crystal, space group, case, experiment, theory, remark, result
Zn-In compound ZnIn₂, I4/mcm, -, -, r2SCAN, -, states at the Fermi level 0.37 per eV per atom
BaZnS₂ (barium zinc sulfide), Pnma, "(001) face, S termination above Ba", -, r2SCAN+rVV10, -, calculated gap at face 2.18 eV
GeAsSe, C2/m, at 300 K, -, r2SCAN+rVV10, -, frequency below which heat is carried (50%) 54 cm-1; frequency below which heat is carried (90%) 108 cm-1
spinel CdAl₂O₄, Fd3̄m, -, -, Boltzmann equation in r2SCAN, -, "share of the lattice thermal conductivity that is tunnelling between modes at 300 K by the Boltzmann equation in r2SCAN 7.00 %; ratio of the best direction's lattice thermal conductivity to the worst's at 300 K by the Boltzmann equation in r2SCAN 1.00; lattice thermal conductivity in its worst direction at 300 K by the Boltzmann equation in r2SCAN 11.28 W/(m K); mean width of the phonons, as a share of their frequency, at 300 K by the Boltzmann equation in r2SCAN 1.80 %; mean lattice thermal conductivity in r2SCAN at 300 K 11.3 W/(m K)"
BaPdGeSi₂, I4mm, "neutral palladium antisite on the silicon site (Pd(Si)), 45-atom cell, from the pure elements", -, HSE06, doubtful: it includes the strain energy of another functional's geometry, formation energy -0.31 eV
Zr-Be compound ZrBe, Cmcm, -, -, r2SCAN, -, mean Bader charge (Zr) 0.99 e
AlPO₄, Ima2, -, AlPO4 (P3121): density = 2.57 g/cm³ (printed as specific gravity), r2SCAN, -, energy above hull 19 meV/atom; cohesive energy 5.90 eV/atom; density 1.87 g/cm³
Rb3PbGe2Cl9, P-3m1, -, -, r2SCAN+rVV10, -, nearest neighbours (Ge–Cl) 2.57 Å; nearest neighbours (Pb–Cl) 2.80 Å; nearest neighbours (Rb–Cl) 3.58 Å
Ba₃FeF₉ (barium iron fluoride), Pnma, -, -, r2SCAN+U, -, magnetisation 0.27 T
Ba₂RuFeS₆ (barium ruthenium iron sulfide), Fm3̄m, -, -, r2SCAN, doubtful, volume 22.0 Å³ per atom
Cs-Na-Bi compound Cs₂NaBi, P6₃/mmc, -, -, r2SCAN+rVV10, without LO-TO splitting, highest zone-center phonon frequency 128 cm⁻¹
Mo-Co-Ir compound MoCoIr₂, Cmcm, -, -, r2SCAN, "metallic, and in good metals electrons carry most of the heat", bulk over shear modulus 2.00; longitudinal sound speed 5.54 km/s; transverse sound speed 3.04 km/s; mean sound speed 3.38 km/s; Debye temperature 422 K; minimum lattice thermal conductivity 1.1 W/(m K)